SrAlBi in Pnma, No. 62 by r2SCAN+rVV10 -> interband part of Im ε(ω) at a photon energy of 3 eV 14, interband part of Im ε(ω) at a photon energy of 5 eV 6.0
Tm2Al3Si2 in C2/m by r²SCAN -> interband part of Im ε(ω) at a photon energy of 3 eV 22, interband part of Im ε(ω) at a photon energy of 5 eV 8.9
SrRh₃BAs in Cmcm, No. 63 by r²SCAN -> interband part of Im ε(ω) at a photon energy of 0.5 eV 21, interband part of Im ε(ω) at a photon energy of 0.75 eV 26, interband part of Im ε(ω) at a photon energy of 1 eV 29, interband part of Im ε(ω) at a photon energy of 1.25 eV 28, interband part of Im ε(ω) at a photon energy of 1.5 eV 22, interband part of Im ε(ω) at a photon energy of 2 eV 19
Sr₂Mg₃ in Fdd2, No. 43 by r²SCAN -> interband part of Im ε(ω) at a photon energy of 3 eV 3.5, interband part of Im ε(ω) at a photon energy of 5 eV 1.9
Ni₅RuPt₄ in P4/mmm, No. 123 by r²SCAN -> interband part of Im ε(ω) at a photon energy of 3 eV 13, interband part of Im ε(ω) at a photon energy of 5 eV 4.9
Mg₂Ga₄Ge in I4/mmm, No. 139 by r²SCAN -> interband part of Im ε(ω) at a photon energy of 3 eV 22, interband part of Im ε(ω) at a photon energy of 5 eV 4.5
RhIrPt in I4mm, No. 107 by r²SCAN -> interband part of Im ε(ω) at a photon energy of 3 eV 16, interband part of Im ε(ω) at a photon energy of 5 eV 4.3
LaFe6Si6 in P6/mmm by r²SCAN -> interband part of Im ε(ω) at a photon energy of 0.5 eV 56, interband part of Im ε(ω) at a photon energy of 0.75 eV 44, interband part of Im ε(ω) at a photon energy of 1 eV 35, interband part of Im ε(ω) at a photon energy of 1.25 eV 27, interband part of Im ε(ω) at a photon energy of 1.5 eV 24, interband part of Im ε(ω) at a photon energy of 2 eV 20